r2SCAN meta-GGA predicts that PuMnBe2H8 (space group P-31m) has an electron mass m* in the basal (ab) plane of 39 m_e and an electron effective mass m_e* along the c direction of 7.7 m_e.

r2SCAN meta-GGA gives NaAg3F6 (space group Amm2) a conduction-band effective mass along a of 4.1 m_e, an electron effective mass m_e* along the c direction of 8.3 m_e and an electron effective mass along the b axis of 23 m_e.

r2SCAN+U+rVV10 gives CsCuFe2Cl8 (space group C2/m) an electron effective mass along the b axis of 4.8 m_e and a conduction-band effective mass along a of 8.1 m_e.

r2SCAN+rVV10 predicts that La2Hf2O5Te2 (space group I4/mmm) has an electron mass m* in the basal (ab) plane of 0.36 m_e.

r2SCAN meta-GGA predicts that Li6Po2Se (space group I4/mmm) has an electron mass m* in the basal (ab) plane of 0.39 m_e and an electron effective mass m_e* along the c direction of 0.38 m_e.

r2SCAN meta-GGA gives Mg2ZrS4 (space group Cmcm) a conduction-band effective mass along a of 0.26 m_e, an electron effective mass m_e* along the c direction of 0.34 m_e and an electron effective mass along the b axis of 1.0 m_e.

r2SCAN+U gives alpha-KMo2O2(PO4)(P2O7) an electron effective mass in a direction tilted 5 degrees from the perpendicular to the ab plane of 7.5 m_e and a conduction-band effective mass at 5° from the a axis of 16 m_e.

r2SCAN+rVV10 gives TlTaOBr4 (space group C2) an electron effective mass m_e* along the c direction of 0.38 m_e and an electron effective mass along the b axis of 1.1 m_e.

r2SCAN meta-GGA gives BaCu2H4 (space group Cc) an electron effective mass at 5° from the c axis of 0.41 m_e, a m_e* at 5° from the (100) plane normal of 0.73 m_e and an electron effective mass along the b axis of 1.3 m_e.

r2SCAN meta-GGA gives K3YSb2O6 (space group P-3m1) an electron mass m* in the basal (ab) plane of 0.72 m_e and an electron effective mass m_e* along the c direction of 1.1 m_e.

r2SCAN meta-GGA predicts that Li2Ba2CeO5 (space group C2/m) has an electron effective mass along the b axis of 9.3 m_e and a conduction-band effective mass along a of 31 m_e.

r2SCAN meta-GGA predicts that CuV(PO4)2 (space group P21/m) has an electron effective mass along the b axis of 3.8 m_e and a conduction-band effective mass along a of 3.9 m_e.

r2SCAN+rVV10 predicts that Tl2CeGeS4 (space group P2/m) has an electron effective mass along the b axis of 7.8 m_e and a m_e* at 2° from [101] of 20 m_e.

r2SCAN+U+rVV10 gives NiPdCl6 (space group P-31c) an electron mass m* in the basal (ab) plane of 5.5 m_e and an electron effective mass m_e* along the c direction of 3.6 m_e.

r2SCAN+rVV10 gives C15H16O2S (space group P-1) a m_e* at 12° from [1−10] of 2.4 m_e and an effective electron mass m*_e (∥ [110]) of 6.0 m_e.

r2SCAN+U predicts that GaCrF5 (space group C2/c) has an electron effective mass at 19° from the c axis of 1.4 m_e, an electron effective mass along the b axis of 1.5 m_e and a m_e* at 19° from the (100) plane normal of 1.6 m_e.

r2SCAN+U gives Li5Co3O8 (space group P1) a conduction-band effective mass at 5° from the a axis of 39 m_e.

r2SCAN meta-GGA gives Pr2NCl3 (space group Ibam) a conduction-band effective mass along a of 0.56 m_e, an electron effective mass m_e* along the c direction of 2.4 m_e and an electron effective mass along the b axis of 2.6 m_e.

r2SCAN meta-GGA gives Sr7CaPd2O12 (space group R32) an electron mass m* in the basal (ab) plane of 3.8 m_e and an electron effective mass m_e* along the c direction of 4.4 m_e.

r2SCAN meta-GGA predicts that CaBi2B4O10 (space group P-1) has a m_e* at 26° from [11−1] of 2.4 m_e, a m_e* at 10° from [111] of 4.4 m_e and a m_e* at 26° from [1−10] of 7.1 m_e.

r2SCAN+rVV10 gives LaAgTeSe (space group R-3m) an electron mass m* in the basal (ab) plane of 0.74 m_e and an electron effective mass m_e* along the c direction of 0.98 m_e.

r2SCAN+rVV10 gives C19H16BrNO (space group P21) a conduction-band effective mass at 2° from the a axis of 1.8 m_e and an electron effective mass in a direction tilted 2 degrees from the perpendicular to the ab plane of 20 m_e.

r2SCAN+rVV10 predicts that Fr2Ag2ZrTe4 (space group C222) has a conduction-band effective mass along a of 0.47 m_e, an electron effective mass m_e* along the c direction of 0.72 m_e and an electron effective mass along the b axis of 0.96 m_e.

r2SCAN meta-GGA gives AgAsOF4 (space group P21/c) an electron effective mass along the b axis of 0.49 m_e, a m_e* at 11° from [101] of 0.51 m_e and a conduction-band effective mass at 21° from the a axis of 0.53 m_e.